Computed values

- W3V [Fm-3m]: HISS cell volume V 240.0 Å³, number of atoms in the cell 16
- Mg2SSe [R-3m]: r²SCAN unit-cell volume (hexagonal axes) 227.1 Å³, number of atoms in the cell 12
- orthorhombic I₃F [Cmc2₁, #36]: DFT-LDA unit cell volume (16 atoms) 508.2 Å³
- monoclinic ordered Mg₀.₅CdZn₀.₅SO [Pm, #6]: MACE-MPA-0 (machine-learned potential) volume of the unit cell 149.6 Å³, number of atoms in the cell 8